[r²SCAN] δ-potassium hexafluoroaluminate: unit cell volume = 624.0 Å³, number of formula units Z = 4, volume per atom = 15.60 Å³
[mBEEF] hexagonal MgZn5 (#187): unit cell volume (6 atoms) = 94.91 Å³
[r²SCAN] Zn2Ga2O5 (Pmc21): unit cell volume = 389.2 Å³, number of formula units Z = 4, volume per atom = 10.81 Å³
[MACE-MPA-0 (machine-learned potential)] tetragonal Ta8Ru3Cu (#123): unit cell volume = 197.6 Å³, number of atoms in the cell = 12, volume per atom = 16.47 Å³
[r2SCAN+rVV10] monoclinic cuprous telluride (Cu2Te) (#12): unit cell volume (Z = 4) = 224.8 Å³
[PET-OMat-S (machine-learned potential)] cubic Li2ZnSi (#216): unit cell volume (16 atoms) = 220.0 Å³
[HSE06+D3] trigonal Ga36TeSe35 (#156): unit cell volume = 1714 Å³, number of formula units Z = 1
[r2SCAN+rVV10] monoclinic Ta2Te3 (#12): unit cell volume (Z = 4) = 529.4 Å³, volume per atom = 26.47 Å³
[GGA-PBEsol] hexagonal Ba3Pd2 (#194): unit cell volume (Z = 2) = 339.3 Å³, volume per atom = 33.93 Å³
[SOGGA11] cubic IrAsTe (#198): unit cell volume = 234.9 Å³, number of formula units Z = 4
[PBE+D3(BJ)] orthorhombic NiNb2S5 (#63): unit cell volume (Z = 4) = 598.3 Å³
[MACE-MPA-0 (machine-learned potential)] hexagonal Nb4MnS8 (#194) (remark: not the ground state): unit cell volume = 478.3 Å³, number of atoms in the cell = 26, volume per atom = 18.40 Å³
[WC] TaWSi2As2 (P4mm): unit cell volume = 93.71 Å³, number of formula units Z = 1, volume per atom = 15.62 Å³
[HSE06] TiSi2O6 (P-31m): unit cell volume (9 atoms) = 76.82 Å³
[GGA-PBEsol] SnGe (I-4m2): unit cell volume = 90.41 Å³, number of formula units Z = 2
[r2SCAN+rVV10] monoclinic K3PaU2As6 (#12): unit cell volume (24 atoms) = 703.7 Å³, volume per atom = 29.32 Å³
[HSEsol] CdIn3AsTe4 (P1): unit cell volume = 296.3 Å³, number of formula units Z = 1, volume per atom = 32.92 Å³
[GFN1-xTB (tight binding)] CuPt-type InAlP2: unit cell volume (hexagonal axes, 12 atoms) = 285.5 Å³
[r²SCAN] orthorhombic K2OsO2Br2Cl2 (#69): unit cell volume = 916.0 Å³, number of formula units Z = 4
[HSE06] cubic Pd7Cu (#225): unit cell volume (32 atoms) = 467.5 Å³
[rev-vdW-DF2] trigonal TaMo3S4Se4 (#156): unit cell volume (12 atoms) = 233.9 Å³, volume per atom = 19.49 Å³
[GGA-PBE] tetragonal YInN2 (#129): unit cell volume = 111.7 Å³, number of formula units Z = 2
[r²SCAN] cubic TmMgCu4 (#216): unit cell volume (24 atoms) = 359.8 Å³
[PBE+D3(BJ)] monoclinic Mg2BrCl3 (#6): unit cell volume = 139.4 Å³, number of formula units Z = 1